Computed values

FeCo7Ni2 (P-1, triclinic), Ru-for-Co substitution (next to 9 Co, 1 Fe and 2 Ni), 1 in 21 / SevenNet-l3i5 (machine-learned potential) / ΔE_sub: 0.44 eV
CaC2-type yttrium dicarbide, Si-for-C substitution, 1 in 16 / PBEsol (remark: doubtful: this method may have relaxed the cell to another structure than the given one) / ΔE_sub: 1.09 eV
WO3 (P63/mcm), N substituting for O (next to 1 W), 1 in 18 / SCAN+rVV10 (remark: doubtful: it includes the strain energy of another functional's geometry) / ΔE_sub: 4.85 eV
L12 TiPt3 (Pm-3m, cubic), Cd-for-Ti substitution, 1 in 8 / PBEsol (remark: doubtful) / ΔE_sub: 1.59 eV